Simulation summary

## SrTeSe2 in Pm
HSE06+SOC results
undoped Seebeck coefficient with scattering by density of states (600 K): -516 μV/K
undoped Seebeck coefficient with scattering by density of states (900 K): -362 μV/K

## Ba2BrInO3 in P4/nmm, +1% (001) biaxial strain
PBEsol results
energy relative to the unstrained cell: 1.729 meV/atom
mean in-plane stress, positive in tension: 1.404 GPa

## Mg2O6SnV in P1
r²SCAN+U results
Curie temperature: 12 K
mean field temperature: 15 K
Curie Weiss temperature: 15 K
magnon bandwidth: 12 meV
spin wave stiffness: 37 meV Å²
exchange stiffness: 0.14 pJ/m

## InNa5O4 in Pmmn
r2SCAN results
field gradient Vzz (In): 4.52 ×10²¹ V/m²
field gradient's asymmetry (In): 0.59
quadrupole coupling size (In): 84.3 MHz
highest NQR line (In): 13.6 MHz

## As3Co3NiS5 in R3
r2SCAN results
elastic constant (C15): 1.6 GPa

## BaGeSr2 in Cmcm
r2SCAN results
cohesive energy: 2.79 eV/atom
density: 3.73 g/cm³

## SrSnTeO6 in P312, N on O's site
r²SCAN with HSE06 band edges results
zero phonon line (hole capture at charge -1): 3.03 eV
relaxation energy (hole capture at charge -1): 1.17 eV
mean phonon energy (hole capture at charge -1): 55 meV
lower bound on the Huang Rhys factor (hole capture at charge -1): 21.1
classical barrier to nonradiative capture (hole capture at charge -1): 0.75 eV
emission peak if radiative (hole capture at charge -1): 1.87 eV

## Nb2RhZr2 in I4/mmm
r2SCAN results
plasma energy: 4.6 eV
root mean square Fermi speed: 0.40 ×10⁶ m/s
states of both spins at Fermi level: 0.96 per eV per atom
electron phonon coupling lambda: 0.70
transport electron phonon coupling: 0.67
phonon energy below which half of the transport coupling lies: 18 meV